Task: estimate the r²SCAN result for Cs2HPO4·2H2O (#14).
Answer: n-type DOS effective mass 0.46 m_e, N_C (300 K) 7.9e+18 cm⁻³, CB1–CB2 separation 0.61 eV, hole DOS effective mass 21 m_e, N_V (300 K) 2.3e+21 cm⁻³ and VB1–VB2 splitting 0.00 eV

Task: estimate the r²SCAN result for KAuH (#12).
Answer: n-type DOS effective mass 0.68 m_e, N_C (300 K) 1.4e+19 cm⁻³, CB1–CB2 separation 1.85 eV, valence-band hole effective mass 0.90 m_e, hole DOS effective mass 1.8 m_e and N_V (300 K) 5.8e+19 cm⁻³

Q: What does r²SCAN+rVV10 give for Ba3Al3P5 (#167)?
A: The n-type DOS effective mass is 3.3 m_e, the N_C (300 K) is 1.5e+20 cm⁻³, the CB1–CB2 separation is 0.00 eV, the valence-band hole effective mass is 1.8 m_e, the hole DOS effective mass is 3.3 m_e and the N_V (300 K) is 1.5e+20 cm⁻³.

Q: What does r²SCAN+rVV10 give for LaAgTe2 (P-421m)?
A: The n-type DOS effective mass is 0.35 m_e, the N_C (300 K) is 5.3e+18 cm⁻³, the CB1–CB2 separation is 0.30 eV, the valence-band hole effective mass is 0.55 m_e, the hole DOS effective mass is 0.55 m_e and the N_V (300 K) is 1e+19 cm⁻³.

Q: What does r²SCAN give for Sn(SeO3)2 (#14)?
A: The n-type DOS effective mass is 1.7 m_e, the N_C (300 K) is 5.5e+19 cm⁻³, the CB1–CB2 separation is 0.55 eV, the valence-band hole effective mass is 3.3 m_e, the hole DOS effective mass is 4.3 m_e and the N_V (300 K) is 2.3e+20 cm⁻³.

Q: What does r²SCAN+rVV10 give for Ba3Sr2Sb3 (#193)?
A: The n-type DOS effective mass is 0.41 m_e, the N_C (300 K) is 6.6e+18 cm⁻³, the energy separation to the next conduction band of the same spin is 0.00 eV, the valence-band hole effective mass is 1.9 m_e and the hole DOS effective mass is 2.7 m_e.

Task: estimate the r²SCAN+rVV10 result for RbNiPS4 (#140).
Answer: n-type DOS effective mass 2.0 m_e, N_C (300 K) 7.3e+19 cm⁻³, CB1–CB2 separation 0.28 eV, valence-band hole effective mass 4.5 m_e, hole DOS effective mass 5.1 m_e and N_V (300 K) 2.9e+20 cm⁻³

Q: What does r²SCAN give for SbF3 (#19)?
A: The n-type DOS effective mass is 2.4 m_e, the N_C (300 K) is 9.6e+19 cm⁻³, the CB1–CB2 separation is 0.07 eV, the valence-band hole effective mass is 2.9 m_e, the hole DOS effective mass is 9.3 m_e and the N_V (300 K) is 7.1e+20 cm⁻³.